Computed values

[r2SCAN] Nb3V8Ru (space group No. 160): unscreened plasma energy of free electrons = 3.56 eV, lowest plasmon = 10.11 eV, plasmonic quality −ε1/ε2 at 633 nm = 0.03, sunlight absorbed by an opaque piece = 37 %, daylight through a 10 nm film = 13 %, width of hyperbolic range = 0.00 eV
[r2SCAN] HfTiSnC (space group No. 186): unscreened plasma energy of free electrons = 4.86 eV, least unscreened plasma energy over polarisations = 3.41 eV, lowest plasmon = 16.96 eV, sunlight absorbed by an opaque piece = 47 %, daylight through a 10 nm film = 26 %, width of hyperbolic range = 0.00 eV
[r2SCAN] Pt2GeSi (space group P21/m): unscreened plasma energy of free electrons = 4.63 eV, least unscreened plasma energy over polarisations = 4.25 eV, lowest plasmon = 19.64 eV, sunlight absorbed by an opaque piece = 49 %, daylight through a 10 nm film = 26 %, width of hyperbolic range = 0.00 eV
[r2SCAN] BaAuSn (space group Imm2): unscreened plasma energy of free electrons = 2.20 eV, least unscreened plasma energy over polarisations = 1.83 eV, lowest plasmon = 10.55 eV, sunlight absorbed by an opaque piece = 51 %, daylight through a 10 nm film = 22 %, width of hyperbolic range = 0.00 eV
[r2SCAN] Hf2ZrCu4Si4 (space group No. 71): unscreened plasma energy of free electrons = 3.60 eV, least unscreened plasma energy over polarisations = 3.34 eV, lowest plasmon = 17.92 eV, sunlight absorbed by an opaque piece = 49 %, daylight through a 10 nm film = 20 %, width of hyperbolic range = 0.00 eV
[r2SCAN] Mg3Ni2Ga (space group No. 227): unscreened plasma energy of free electrons = 4.26 eV, plasmonic quality −ε1/ε2 at 633 nm = 0.49, sunlight absorbed by an opaque piece = 34 %, daylight through a 10 nm film = 20 %, mean interband ε2 from 800 to 2500 nm = 31
[r²SCAN+rVV10] TaTe5 (space group No. 63): unscreened plasma energy of free electrons = 3.41 eV, least unscreened plasma energy over polarisations = 0.74 eV, lowest plasmon = 17.90 eV, sunlight absorbed by an opaque piece = 51 %, daylight through a 10 nm film = 36 %, width of hyperbolic range = 0.13 eV
[r2SCAN] La2IrAg (space group No. 62): unscreened plasma energy of free electrons = 2.37 eV, least unscreened plasma energy over polarisations = 2.13 eV, lowest plasmon = 11.23 eV, sunlight absorbed by an opaque piece = 46 %, daylight through a 10 nm film = 27 %, width of hyperbolic range = 0.00 eV
[r²SCAN+rVV10] CaCu (space group No. 166): unscreened plasma energy of free electrons = 4.90 eV, least unscreened plasma energy over polarisations = 4.70 eV, plasmonic quality −ε1/ε2 at 633 nm = 1.9, sunlight absorbed by an opaque piece = 28 %, daylight through a 10 nm film = 59 %
[r2SCAN] Nb4NiAs (space group No. 124): unscreened plasma energy of free electrons = 2.53 eV, least unscreened plasma energy over polarisations = 2.01 eV, lowest plasmon = 20.04 eV, sunlight absorbed by an opaque piece = 39 %, daylight through a 10 nm film = 15 %, width of hyperbolic range = 0.00 eV
[r2SCAN] Nb6Al7 (space group No. 166): unscreened plasma energy of free electrons = 3.42 eV, least unscreened plasma energy over polarisations = 3.25 eV, lowest plasmon = 18.42 eV, sunlight absorbed by an opaque piece = 40 %, daylight through a 10 nm film = 20 %, width of hyperbolic range = 0.00 eV
[r2SCAN] Ca2Mg3In (space group No. 166): unscreened plasma energy of free electrons = 4.85 eV, least unscreened plasma energy over polarisations = 4.46 eV, lowest plasmon = 10.65 eV, plasmonic quality −ε1/ε2 at 633 nm = 1.3, sunlight absorbed by an opaque piece = 26 %, daylight through a 10 nm film = 42 %
[r2SCAN] Ca2MgCu2 (space group No. 15): unscreened plasma energy of free electrons = 4.35 eV, least unscreened plasma energy over polarisations = 4.11 eV, lowest plasmon = 10.49 eV, plasmonic quality −ε1/ε2 at 633 nm = 1.9, sunlight absorbed by an opaque piece = 22 %, daylight through a 10 nm film = 47 %
[r2SCAN] TiCu4Al (space group No. 65): unscreened plasma energy of free electrons = 3.70 eV, least unscreened plasma energy over polarisations = 3.09 eV, lowest plasmon = 14.68 eV, sunlight absorbed by an opaque piece = 46 %, daylight through a 10 nm film = 22 %, width of hyperbolic range = 0.00 eV
[r2SCAN] MnPd2Ag (space group No. 123): unscreened plasma energy of free electrons = 4.07 eV, plasmonic quality −ε1/ε2 at 633 nm = 0.21, sunlight absorbed by an opaque piece = 37 %, daylight through a 10 nm film = 18 %, width of hyperbolic range = 0.00 eV, mean interband ε2 from 800 to 2500 nm = 44
[r2SCAN] Sc2Rh5B2Sb (space group No. 127): unscreened plasma energy of free electrons = 3.70 eV, least unscreened plasma energy over polarisations = 2.04 eV, lowest plasmon = 13.13 eV, sunlight absorbed by an opaque piece = 47 %, daylight through a 10 nm film = 25 %, width of hyperbolic range = 0.00 eV